Within TM, monoclinic Zn3Hg2SnTe6 (C2) (remark: doubtful: it includes the strain energy of another functional's geometry) is found to have a formation energy from the elements of -0.1 eV per atom.